Computed values

compound & symmetry & method & result \\
\hline
C$_{2}$H$_{2}$KN$_{9}$ & No. 14 & r2SCAN+rVV10 & second-order elastic constant C$_{11}$ 91.3 GPa; second-order elastic constant C$_{12}$ 13.8 GPa; second-order elastic constant C$_{13}$ 9.6 GPa; second-order elastic constant C$_{22}$ 25.0 GPa; second-order elastic constant C$_{23}$ 16.5 GPa; second-order elastic constant C$_{33}$ 23.3 GPa \\
Y6RuIr5 & Immm & r2SCAN & second-order elastic constant C$_{44}$ 58.7 GPa; second-order elastic constant C$_{55}$ 48.4 GPa; second-order elastic constant C$_{66}$ 58.8 GPa \\
CrPdPt$_{6}$ & No. 123 & r2SCAN & second-order elastic constant C$_{11}$ 326 GPa; second-order elastic constant C$_{12}$ 205 GPa; second-order elastic constant C$_{13}$ 200 GPa; second-order elastic constant C$_{33}$ 324 GPa; second-order elastic constant C$_{44}$ 85.4 GPa; second-order elastic constant C$_{66}$ 105 GPa \\
Gd$_{4}$TiO$_{4}$Se$_{4}$ & No. 12 & r2SCAN & second-order elastic constant C$_{46}$ 0.5 GPa \\
ZnMn$_{3}$Fe$_{8}$O$_{16}$ & No. 160 & r2SCAN+U & second-order elastic constant C$_{11}$ 277 GPa; second-order elastic constant C$_{12}$ 131 GPa; second-order elastic constant C$_{13}$ 117 GPa; second-order elastic constant C$_{33}$ 291 GPa; second-order elastic constant C$_{44}$ 59.2 GPa; second-order elastic constant C$_{14}$ -19.4 GPa \\
Ca2TiMoO6 & P-1 & r2SCAN+U & second-order elastic constant C$_{45}$ 1.1 GPa; second-order elastic constant C$_{46}$ 0.7 GPa; second-order elastic constant C$_{56}$ 2.4 GPa \\
InVO$_{4}$-I & - & r2SCAN & second-order elastic constant C$_{44}$ 22.1 GPa; second-order elastic constant C$_{55}$ 29.7 GPa; second-order elastic constant C$_{66}$ 77.0 GPa; second-order elastic constant C$_{15}$ -0.8 GPa; second-order elastic constant C$_{25}$ -0.1 GPa; second-order elastic constant C$_{35}$ -12.0 GPa \\
C$_{21}$H$_{25}$NO$_{6}$ & No. 1 & r2SCAN+rVV10 & second-order elastic constant C$_{11}$ 21.8 GPa; second-order elastic constant C$_{12}$ 8.8 GPa; second-order elastic constant C$_{13}$ 9.6 GPa; second-order elastic constant C$_{22}$ 14.3 GPa; second-order elastic constant C$_{23}$ 7.4 GPa; second-order elastic constant C$_{33}$ 12.1 GPa \\
Rb$_{2}$CO$_{3}$ & No. 14 & r2SCAN & second-order elastic constant C$_{46}$ -5.1 GPa \\
NiSc$_{7}$Br$_{12}$ & No. 148 & r2SCAN+rVV10 & second-order elastic constant C$_{15}$ -0.7 GPa \\
orthorhombic AuTe₂I & Pmma & r2SCAN+rVV10 & second-order elastic constant C$_{11}$ 43.9 GPa; second-order elastic constant C$_{12}$ 25.4 GPa; second-order elastic constant C$_{13}$ 29.6 GPa; second-order elastic constant C$_{22}$ 97.3 GPa; second-order elastic constant C$_{23}$ 30.7 GPa; second-order elastic constant C$_{33}$ 57.0 GPa \\
cubic Laves phase SrPd2 & Fd-3m & r2SCAN & second-order elastic constant C$_{11}$ 125 GPa; second-order elastic constant C$_{12}$ 74.0 GPa; second-order elastic constant C$_{44}$ 42.9 GPa \\